{"compound": "intermetallic Ta2WSn", "space_group": "Ama2", "method": "r²SCAN-L", "computed Eg [eV]": 0.00}